Crystal	Theory	Remark	Result
R-3m PtCoO2(01-12) on C2/c BiO2(11-1)	r²SCAN+rVV10 with HSE06 band edges	this method failed a lab check: a barrier's change between two metals on one substrate	Schottky barrier height for electrons 0.195 eV; Schottky barrier height for holes 2.11 eV
L10 platinum manganese (110)/orthorhombic Na3AgO2(001)	r²SCAN+rVV10 with HSE06 band edges	this method failed a lab check: a barrier's change between two metals on one substrate	Schottky barrier height for electrons 1.07 eV; Schottky barrier height for holes 1.23 eV
VPd2/indium phosphide (001) contact	r²SCAN with HSE06 band edges	this method failed its lab check	Schottky barrier height for electrons 0.45 eV; Schottky barrier height for holes 0.89 eV
cubic TiIr3(110)/monoclinic alumina(100)	r²SCAN+rVV10 with HSE06 band edges	this method failed a lab check: a barrier's change between two metals on one substrate	Schottky barrier height for electrons 2.48 eV; Schottky barrier height for holes 4.16 eV
amorphous Si0.7Ti0.3O1.22N0.52/gallium nitride insulator-semiconductor interface	r²SCAN with hybrid band edges	a learned potential made the glass; this method failed a lab check: barrier for electrons	ΔEc (barrier for electrons) 1.827 eV
P63/mmc Sr(0001) on Pmc21 AlGaN2(100) [wurtzite (11-20)]	r²SCAN+rVV10 with HSE06 band edges	this method failed a lab check: a barrier's change between two metals on one substrate	Schottky barrier height for electrons 1.98 eV; Schottky barrier height for holes 2.40 eV
cubic MgPd(100)/trigonal BaMg2Bi2(10-11)	r²SCAN+rVV10 with HSE06 band edges	this method failed a lab check: a barrier's change between two metals on one substrate	Schottky barrier height for electrons 0.41 eV
I4/mcm V5Si3(101) on 4H SiC(10-10)	r²SCAN+rVV10 with HSE06 band edges	this method failed a lab check: a barrier's change between two metals on one substrate	Schottky barrier height for electrons 1.56 eV; Schottky barrier height for holes 1.58 eV
trimolybdenum silicide/N-terminated diamond(001) contact	r²SCAN with HSE06 band edges	this method failed its lab check	Schottky barrier height for electrons 3.44 eV; Schottky barrier height for holes 1.85 eV
Hf5Ga3/silicon(001) contact	r²SCAN with HSE06 band edges	this method failed its lab check	Schottky barrier height for electrons 0.43 eV; Schottky barrier height for holes 0.68 eV
gold(001)/Hf-terminated strontium hafnate (010) (orthorhombic perovskite structure) interface	r²SCAN+rVV10 with HSE06 band edges	-	Schottky barrier height for electrons 3.07 eV
Hf2Ni/3C-SiC(110) contact	r²SCAN with HSE06 band edges	this method failed its lab check	Schottky barrier height for electrons 0.47 eV; Schottky barrier height for holes 1.75 eV